Calculated properties

At the HSE level, F on O's site in Li3NbO4 [I-43m] (site 24g at 0.12 0.12 0.64) shows a full width at half maximum of the emission band at room temperature for hole capture at charge 0 of 0.77 eV.
At the r²SCAN level, orthorhombic Sr₂Ta₂O₇ [Cmc2₁, no. 36] shows a dominant Raman mode frequency of 829 cm^-1, a Raman peak area percent (strongest line) of 26, a scattering efficiency of the strongest Raman line of 240 ×10⁻⁹ per cm per sr, a sum of the scattering efficiencies of all Raman lines of 890 ×10⁻⁹ per cm per sr and a mean ε_∞ of 4.12.
According to GGA-PBEsol, cubic MgZrAuZn [F-43m, no. 216] (on the lattice of MgZrAuAg) has a lowest zone-center optical phonon frequency (negative if imaginary) of 93.74 cm^-1.
According to r²SCAN, the neutral V_Rh defect in orthorhombic Ti₃Rh₅ [Pbam, no. 55] (site 4h at 0.19 0.11 0.5, Rh-rich) has a formation energy E_f of 2.0 eV.
At the r²SCAN level, monoclinic Sc₄ZrRh [C2/m, no. 12] (remark: metallic, and in good metals electrons carry most of the heat) shows a bulk/shear modulus ratio of 1.85, a v_l of 5.21 km s⁻¹, a shear wave velocity of 2.92 km s⁻¹, an average sound speed v_avg of 3.25 km s⁻¹, a T_D of 347 K and a glass limit of κ_lat of 0.79 W/(m·K).
According to optB86b-vdW, TiAu4Zn3 [P4/mmm] has a calculated band gap of 0.0 eV.
At the r²SCAN level, triclinic MgZr₆N [P-1, no. 2] shows a volume-normalised absorption cross-section of a small spherical particle in water over 400–700 nm of 17 μm²/μm³ and a volume-normalised absorption cross-section of a small spherical particle in water over 700–1350 nm of 4.8 μm²/μm³.
At the r2SCAN+U level, orthorhombic SnV₂WO₈ [Cmmm, no. 65] shows a principal EFG component V_zz at the Sn site of -18.4 ×10²¹ V/m², a quadrupole asymmetry parameter for tin of 0.39, a principal EFG component V_zz at the V site of -8.87 ×10²¹ V/m², a quadrupole asymmetry parameter for vanadium of 0.01, an unsigned quadrupole coupling constant (QCC) of V of 11.1 MHz and a highest pure quadrupole resonance frequency of vanadium of 2.39 MHz.
According to r²SCAN, LaFeGeN [P4/nmm] has a 4s-projected electron count per Ge site in the occupied bands of 1.3, a barycentre of the filled part of the Ge 4s band referenced to the Fermi energy of -8.90 eV, a 4p-projected electron count per Ge site in the occupied bands of 2.7, a barycentre of the filled part of the Ge 4p band referenced to the Fermi energy of -3.44 eV, a 2p-projected electron count per N site in the occupied bands of 4.0 and a barycentre of the filled part of the N 2p band referenced to the Fermi energy of -3.39 eV.
According to r2SCAN+rVV10, triclinic ZrV₂S₅ [P-1, no. 2] (remark: the magnetic order is undecided) has a magnetic moment per atom of 0.5 μ_B/atom.
At the r²SCAN level, 193Ir Mössbauer spectroscopy of tetragonal Nb₄Ir₅Zn [P4/mmm, no. 123] shows a mean IS (vs. metallic Ir) of 0.82 mm/s.
According to r2SCAN+rVV10, amorphous B46H27N27 at 2.744 g/cm³ (remark: a learned potential made the glass; the glass is under strong stress; this method failed its lab check; its conductivities tend to be low) has a diffuson thermal conductivity (Allen-Feldman) at room temperature of 1.88 W/(m·K) and a thermal diffusivity at room temperature of 0.768 mm²/s.